First-principles data

compound  space group  case  functional  remark  result  measured
ErGaPd  Pnma, #62  -  DFT-r2SCAN  -  elastic constant (C44) 47.7 GPa; elastic constant (C55) 13.1 GPa; elastic constant (C66) 22.0 GPa  -
Y4C5  Pbam  dilute Si solute  DFT-r2SCAN  it replaces C; with a chemical potential of -0.58 eV for the replaced atom  heat of solution from its element 0.07 eV  -
4H-S2Sn  -  -3.6% strain along [11-20], no Poisson relaxation  HSE06+D3(BJ)  -  calculated smallest direct gap 2.389 eV  unstrained S2Sn (CdI2 type (C6), P-3m1): smallest direct gap 2.88 eV (direct transition, optical absorption)
LaYTe3  Cmcm  -  r2SCAN+rVV10 shifted to the HSE06 gap  -  refractive index at long wavelengths 3.02; electronic permittivity 9.13; refractive index at 589 nm 3.45; birefringence at long wavelengths 0.093; birefringence at 589 nm 0.128; onset of direct absorption at 1 per μm 1.53 eV  -
Ba3Sr4(BO3)3F5  P63mc  -  DFT-r2SCAN  -  distance to the next valence band 0.00 eV  -
BPSe3Te  P1, #1  -  r2SCAN+rVV10  -  calculated band gap 0.84 eV  -
Ga3Sb3Y10  P-62m, #189  neutral native gallium interstitial (Ga_i), 32-atom supercell, referenced to the pure elements  mBEEF  doubtful: it includes the strain energy of another functional's geometry  formation energy -0.20 eV  -
Cl8Li2PbRu  P-1, #2  -  r2SCAN+rVV10  -  electrons per atom (filled shells, Pb 6s) 2.0; band centre from the valence band top (filled shells, Pb 6s) -6.61 eV; electrons per atom (filled shells, Pb 6p) 1.2; electrons per atom (filled shells, Ru 4d) 6.3; band centre from the valence band top (filled shells, Ru 4d) -3.42 eV; electrons per atom (filled shells, Cl 3p) 5.4  -